Calculated properties

Calculations on Tl2SnSb (space group P4/nmm) with r2SCAN yield a volume of 30.0 Å³/atom.
Calculations on NaSrAlH6 (space group P3m1) with r2SCAN yield a volume of 10.7 Å³/atom.